Computed values

DFT (r2SCAN) predicts that CuZrN2 (P3m1) has a unit cell volume (4 atoms) of 47.75 Å³ and a volume per atom of 11.94 Å³.

DFT (r2SCAN) predicts that germanium (Ge) has a volume of the conventional unit cell (8 atoms) of 183.3 Å³.

DFT-PBEsol gives BaLa₂O₂ (I4/mmm) a unit-cell volume of 324.8 Å³ and a number of atoms in the cell of 10.

PET-MAD-S 1.6 (machine-learned potential) gives Li₂AgAuSb₄ (P1) a unit cell volume (8 atoms) of 200.8 Å³.

DFT-PBEsol gives KO₄Cl (I4₁/a) a volume of the conventional unit cell of 361.4 Å³ and a number of formula units Z of 4.

PET-OMAD-S (machine-learned potential) gives Au₅Sn (C2) a unit cell volume (12 atoms) of 213.8 Å³.

DFT (r2SCAN) predicts that La₃Ru₂In₃ (C2/m) has a unit cell volume of 412.8 Å³ and a number of atoms in the cell of 16.

MACE-MPA-0 (machine-learned potential) predicts that Nb5N6 (P63/mcm) has a cell volume V (22 atoms) of 248.7 Å³ and a volume per atom of 11.31 Å³.

DFT (r2SCAN) predicts that RuCuAl4 (P4/mmm) has a unit cell volume (6 atoms) of 98.69 Å³.

r2SCAN+rVV10 predicts that Np₂O₃Cl₄ (P1̄) has a volume of the unit cell of 189.9 Å³ and a number of formula units Z of 1.

DFT-PBEsol gives NbRu₄Al₃ (Cmmm) a volume of the unit cell (Z = 4) of 440.3 Å³.

r2SCAN+rVV10 gives Rh₃Pb₃Bi₄ (I4/mcm) a conventional cell volume (Z = 8) of 1874 Å³ and a volume per atom of 23.42 Å³.

DFT (r2SCAN) gives TlSeO₃F (P2₁/m) a unit cell volume (12 atoms) of 194.6 Å³ and a volume per atom of 16.21 Å³.

optPBE-vdW predicts that CuZnSb (Cmcm) has a unit cell volume of 242.4 Å³, a number of formula units Z of 4 and a volume per atom of 20.20 Å³.

DFT (r2SCAN) gives HoGaPO (P63/mmc) a conventional cell volume of 279.4 Å³ and a number of atoms in the cell of 16.

DFT-PBEsol gives CuSb₂PtO₆ (R3) a unit cell volume (hexagonal axes, Z = 3) of 380.2 Å³.

DFT (r2SCAN) gives CsTlBaTe₃ (Cmcm) a unit cell volume (24 atoms) of 1106 Å³.

DFT (r2SCAN) gives Ni₃RhSi₄ (Pm) a unit cell volume of 99.60 Å³, a number of atoms in the cell of 8 and a volume per atom of 12.45 Å³.

DFT-PBEsol gives NiCu₂ (Immm) a cell volume V of 65.74 Å³, a number of atoms in the cell of 6 and a volume per atom of 10.96 Å³.

HSE12s predicts that YAgZnAl₂ (I4mm) has a volume of the conventional unit cell of 194.1 Å³ and a number of formula units Z of 2.

DFT (LDA) gives PbSn₃Te₄ (Cmmm) a cell volume of 489.7 Å³ and a number of formula units Z of 2.

DFT (r2SCAN) gives BaCu₂Si₂ (I4/mmm) a cell volume V (Z = 2) of 188.5 Å³ and a volume per atom of 18.85 Å³.

DFT (r2SCAN) gives hcp Co (P63/mmc) a unit cell volume (2 atoms) of 21.25 Å³.

DFT-PBEsol gives BiAlTe₃ (P2₁/m) a unit cell volume of 310.1 Å³ and a number of atoms in the cell of 10.